LuIrCoIn (space group Imm2) by DFT (PBEsol) => cell volume V (8 atoms) 131.2 Å³, volume per atom 16.40 Å³
Li2HfO3 (space group No. 65) by HSE06 hybrid DFT => cell volume V (Z = 2) 126.8 Å³
CuBiTe (space group No. 31) by r²SCAN+rVV10 => cell volume V (6 atoms) 150.0 Å³, volume per atom 24.99 Å³
CsKAgSb (space group P21/m) by vdW-DF-cx => cell volume V (8 atoms) 293.4 Å³
PdGeS4 (space group P2/m) by DFT-LDA => cell volume V 111.3 Å³, number of formula units Z 1
Li2SrNb2O7 (space group No. 139) by DFT (PBE) => cell volume V (Z = 2) 290.0 Å³, volume per atom 12.08 Å³
ScPtCuSn (space group F-43m) by r²SCAN+D3(BJ)-ATM => cell volume V (Z = 4) 268.7 Å³, volume per atom 16.79 Å³
Tb2PtAl4Ge2 (space group No. 139) by r2SCAN meta-GGA => cell volume V 346.1 Å³, number of formula units Z 2
MoSTe (space group R3m) by rev-vdW-DF2 => cell volume V (hexagonal axes) 191.0 Å³, number of atoms in the cell 9
ErInTe2 (space group No. 166) by r²SCAN+rVV10 => cell volume V (hexagonal axes) 393.8 Å³, number of atoms in the cell 12, volume per atom 32.82 Å³
CoNi3Ag2 (space group No. 10) by r2SCAN meta-GGA => cell volume V 77.69 Å³, number of formula units Z 1
Ga4B2N3P3 (space group No. 156) by rev-vdW-DF2 => cell volume V (Z = 1) 160.4 Å³, volume per atom 13.37 Å³
Ca8SnPbO10 (space group No. 75) by SevenNet-0 (machine-learned potential) => cell volume V 298.4 Å³, number of atoms in the cell 20
Li4Mg2SiSn (space group Cmm2) by DFT (PBEsol) => cell volume V 553.8 Å³, number of formula units Z 4, volume per atom 17.30 Å³
PdAg2Sn4 (space group No. 12) by r2SCAN meta-GGA => cell volume V 314.2 Å³, number of atoms in the cell 14
MgMn3SeTe3 (space group No. 5) by HISS => cell volume V 497.2 Å³, number of atoms in the cell 16